DFT results

We ran r²SCAN+rVV10 on CdGa<sub>2</sub>S<sub>2</sub>Se<sub>2</sub> [P1] and found that its theoretical smallest direct gap is 2.285 eV. We ran r²SCAN+U on a neutral Va<sub>O</sub> center in SnVO<sub>2</sub> [C2/m] (O-rich) and found that its formation energy is 4.48 eV. We ran r2SCAN on Co<sub>3</sub>Ni<sub>7</sub> [C2/m] and found that its largest atomic moment is 2.05 μB, its magnetisation is 1.19 T, its size of the spin polarisation at Fermi level is 70 % and its lead of parallel spins over the best other order is 68 meV per magnetic atom. When FeVMoO<sub>7</sub> [P-1] is calculated with r²SCAN+U, the field gradient Vzz (Fe) is 1.58 ×10²¹ V/m², the field gradient's asymmetry (Fe) is 0.83, the field gradient Vzz (V) is -1.80 ×10²¹ V/m², the field gradient's asymmetry (V) is 0.93, the quadrupole coupling size (V) is 2.26 MHz and the highest NQR line (V) is 0.439 MHz.